First-principles data

At the MEAM (force field) level, α-Fe shows a volume of the unit cell of 23.49 Å³ and a number of atoms in the cell of 2. According to r²SCAN, trigonal Li5Sc2Nb2C3 in #164 has a conventional cell volume (Z = 1) of 207.6 Å³. At the GGA-PBEsol level, orthorhombic Ta2Ni2Sn in #65 shows a unit cell volume (10 atoms) of 151.9 Å³. According to optB88-vdW, B19 VPt in #51 has a unit cell volume of 57.17 Å³ and a number of atoms in the cell of 4. According to GGA-PBEsol, tetragonal Rb2IrCl2Br4 in #139 has a cell volume V of 523.9 Å³ and a number of formula units Z of 2. At the r²SCAN level, tetragonal GdNpO4 in #123 shows a unit cell volume of 77.04 Å³ and a number of atoms in the cell of 6. According to HSE, rhombohedral Li2Lu2Pd2PbSi in #160 has a unit cell volume (hexagonal axes) of 419.9 Å³, a number of atoms in the cell of 24 and a volume per atom of 17.50 Å³. According to GGA-PBE, cubic Y2MnFeO6 in #225 has a volume of the conventional unit cell (40 atoms) of 443.3 Å³ and a volume per atom of 11.08 Å³. At the r2SCAN+U level, orthorhombic Cu2Ni2O5 in #58 shows a volume of the unit cell (Z = 2) of 181.6 Å³ and a volume per atom of 10.09 Å³. At the r²SCAN level, rhombohedral Ga5N4P in #160 shows a unit cell volume (hexagonal axes) of 387.4 Å³ and a number of atoms in the cell of 30. At the r2SCANh level, beta-Ga2O3 in C2/m shows a unit cell volume (Z = 4) of 208.2 Å³ and a volume per atom of 10.41 Å³. According to r²SCAN, hexagonal NaSrAs in #189 has a unit cell volume of 243.5 Å³, a number of atoms in the cell of 9 and a volume per atom of 27.06 Å³.